DFT results

DFT (r2SCAN) predicts that Ti₆CuGe (space group Pm-3) has a logarithmic average phonon frequency ω_log in r2SCAN of 21.7 meV and a r2SCAN product λ⟨ω²⟩ of EPC constant and mean square phonon frequency of 135 meV². DFT (r2SCAN) predicts that ScCuCd (space group P-62m) has a logarithmic average phonon frequency ω_log in r2SCAN of 11.9 meV, an intrinsic London penetration depth calculated with r²SCAN of 56 nm, a r2SCAN superconducting coherence length in the clean limit of 627 nm, a r2SCAN product λ⟨ω²⟩ of EPC constant and mean square phonon frequency of 119 meV² and a thermodynamic critical magnetic field at 0 K of 7 mT. DFT (r2SCAN) predicts that Li2RhH3 (space group Immm) has a logarithmic average phonon frequency ω_log in r2SCAN of 60.4 meV, an intrinsic London penetration depth calculated with r²SCAN of 38 nm, a r2SCAN superconducting coherence length in the clean limit of 1326 nm, a spread of SC gap Δ(k) over the FS, r2SCAN of 90 % and a r2SCAN product λ⟨ω²⟩ of EPC constant and mean square phonon frequency of 2985 meV².